Calculated properties

- SrAg2PuCl8 (P-1): r2SCAN+U principal EFG component V$_{zz}$ at the Ag site -5.52 ×10²¹ V/m², EFG asymmetry parameter η at the Ag site 0.70, principal EFG component V$_{zz}$ at the Sr site -6.12 ×10²¹ V/m², EFG asymmetry parameter η at the Sr site 0.90, Sr NQCC (absolute value) 45.1 MHz, highest-frequency Sr NQR line 7.00 MHz
- ClCrTe (P3m1): r2SCAN+rVV10 m$_{h}$ (∥ ab) 0.55 m_e
- half-Heusler AsIrTi: r2SCAN with spin–orbit coupling (remark: The undoped crystal's own electrons and holes change the coefficient by 10 μV/K or more up to 10¹⁸ per cm³ at 900 K, and the second set's often at heavier doping and lower temperature too. Those values hang on the gap, and on giving electrons and holes the same relaxation time. r2SCAN usually makes a gap too narrow. HSE06 gives these bands a gap of 1.42 eV) thermoelectric power of the undoped crystal at 600 K -187 μV K⁻¹, thermoelectric power of the undoped crystal at 900 K -90 μV K⁻¹
- Bi$_{3}$Sn$_{4}$ (I-43d): r2SCAN, intrinsic part, bands filled at 300 K r2SCAN SHC 1292 ħ/e S/cm, SHC for spin along the spin-current direction (r2SCAN) 0 ħ/e S/cm